Computed values

When tetragonal CHN (1.5 GPa) is calculated with HSE06+D3, the change in cell volume is -14.80 %.
When Pb5 S2 Se1 Te2 (#107) (4 GPa) is calculated with HSE06, the change in cell volume is -8.814 %.